PBEsol predicts that Ga<sub>2</sub>PbNi<sub>2</sub> [P6<sub>3</sub>/mmc, hexagonal] has a volume of 16.3 Å³ per atom.